{"formula": "Na3Cu2FeO6", "sg": "C2/m", "xc": "r²SCAN+U", "strongest IR peak wavenumber [cm-1]": 383, "IR intensity of the strongest mode [km/mol per formula unit]": 1836, "total IR intensity per unit volume [km/mol per Å³]": 49.44, "fraction of the total IR intensity in the strongest line [%]": 30, "frequency of the highest optical mode at q = 0 neglecting LO–TO splitting [cm-1]": 551}